Compound & Functional & Mean electronic relative permittivity & Long-wavelength refractive index (mean over directions) & experiment \\
\hline
rutile (titanium(IV) oxide) & PBE & 7.927 & 2.815 & electronic permittivity 7.37 (rutile, weighted mean over directions), refractive index 2.903 (rutile, at 589 nm, higher of two principal indices) \\